Simulation summary

We ran DFT-PBEsol on monoclinic MoSbAs (C2/m) and found that its softest optical mode frequency at q = 0 (negative if unstable) is 100.6 1/cm.
We ran MACE-MPA-0 (machine-learned potential) on rhombohedral Ca₃SO₆ (R3̄) and found that its volume per atom is 11.6 A^3/atom.
We ran SOGGA on Fe substituting for Ni in MoNiAl10 (R-3) (1 in 4) and found that its substitution energy E_sub is -0.33 eV.
We ran r2SCAN+rVV10 and r2SCAN on hexagonal KZnSb (P6̄m2) and found that its phonon frequency ω of the mode with the highest Raman intensity is 215 1/cm, its percentage share of the strongest Raman line in the spectrum's area is 88, its absolute Raman efficiency of the dominant peak is 4200 ×10⁻⁹ per cm per sr, its total Raman scattering efficiency is 4800 ×10⁻⁹ per cm per sr and its directionally averaged high-frequency permittivity is 9.21.
When monoclinic FePS (P2₁/c) is calculated with DFT-r2SCAN, the elastic stiffness constant C46 is -24.8 GPa.
When a V(O) (q = 0) center in Ruddlesden–Popper Ba₃Sn₂O₇ (site 2b at 0 0 0.5, O-rich) is calculated with DFT-r2SCAN, the defect formation energy (no ionic relaxation) is 4.65 eV and the change in net magnetisation is 0.0 Bohr magnetons.
When Cu8SeS5 (F-43m) is calculated with DFT-r2SCAN, the abs. cross section per particle volume (small sphere in water, 400–700 nm) is 10 μm²/μm³ and the abs. cross section per particle volume (small sphere in water, 700–1350 nm) is 26 μm²/μm³.
We ran DFT-r2SCAN on N on O's site next to Si on Hf's site in monoclinic HfO2 (P21/c) (remark: the host may rearrange around N_O(+3)) and found that its E_bind ((N(O)–Si(Hf)) (q = +3) formed from N(O) (q = +3) + Si(Hf) (q = 0), positive if bound) is 2.67 eV.
We ran DFT-r2SCAN on SrIn4 (I4/mmm) and found that its Δa/a_0 in percent at a ΔV/V_0 of 1% is 0.37 and its per cent change in c-axis length for a unit-cell volume change of 1 per cent is 0.27.
When Hf2Zn3 (I4/mmm) is calculated with DFT-r2SCAN, the width of the photon-energy interval showing hyperbolic behaviour is 0.00 eV, the CIELAB chroma is 8, the CIELAB lightness is 77, the color coordinate a* is 3, the CIE b* is 7 and the smallest eigenvalue of the plasma frequency tensor is 3.29 eV.
When tetragonal Sc₅Sn₂Sb (I4/mcm) is calculated with DFT-r2SCAN, the DOS at E_F is 0.79 per eV per atom.
We ran PBEsol+D3(BJ)+U on rhombohedral Be₂Zn₂Se₃Te (R3m) and found that its volume per atom is 20.1 A^3/atom.